Crystal & Space group & Method & Result \\
\hline
GaIn$_{3}$Br$_{6}$ & Cmc2$_{1}$ & r2SCAN+rVV10 & mean Bader basin volume (In) 32.1 Å³; mean Bader basin volume (Ga) 12.7 Å³; mean Bader basin volume (Br) 39.1 Å³ \\
SnAuLa & P6$_{3}$mc & r2SCAN meta-GGA & mean Bader basin volume (La) 22.9 Å³; mean Bader basin volume (Au) 28.6 Å³; mean Bader basin volume (Sn) 27.6 Å³ \\
Co$_{3}$PaP & I4mm & r2SCAN meta-GGA & mean Bader basin volume (Pa) 18.3 Å³; mean Bader basin volume (Co) 11.8 Å³; mean Bader basin volume (P) 13.8 Å³ \\
Zn$_{3}$Au$_{5}$Y$_{4}$ & Pm & r2SCAN meta-GGA & mean Bader basin volume (Y) 15.6 Å³; mean Bader basin volume (Au) 26.9 Å³; mean Bader basin volume (Zn) 16.7 Å³ \\
U$_{2}$CdTl$_{2}$Se$_{6}$ & C2/m & r2SCAN+rVV10 & mean Bader basin volume (Tl) 31.9 Å³; mean Bader basin volume (Cd) 18.7 Å³; mean Bader basin volume (U) 20.7 Å³; mean Bader basin volume (Se) 34.1 Å³ \\
Rb2CuVI6 & C2 & r2SCAN+U+rVV10 & mean Bader basin volume (Rb) 30.4 Å³; mean Bader basin volume (Cu) 16.4 Å³; mean Bader basin volume (V) 12.0 Å³; mean Bader basin volume (I) 45.6 Å³ \\
Ir$_{2}$RuCr & Pmm2 & r2SCAN meta-GGA & mean Bader basin volume (Cr) 9.2 Å³; mean Bader basin volume (Ru) 13.1 Å³; mean Bader basin volume (Ir) 16.1 Å³ \\
SnPtSr$_{2}$O$_{6}$ & P2$_{1}$/c & r2SCAN meta-GGA & mean Bader basin volume (Sr) 15.5 Å³; mean Bader basin volume (Pt) 12.3 Å³; mean Bader basin volume (Sn) 9.6 Å³; mean Bader basin volume (O) 12.6 Å³ \\